Formula, Space group, Functional, B0 (AFQMC) [GPa], V0 (AFQMC) [Å³/atom], AFQMC volume correction [%]
MgZrN2, "I41/amd, tetragonal", AFQMC on the volume (with the RPA's size correction), 189.7, 11.41, -0.3